Calculated properties

PtGe (space group C2/m) by DFT-r2SCAN -> average partial charge on platinum by Bader partitioning -0.66 e, average partial charge on germanium by Bader partitioning 0.66 e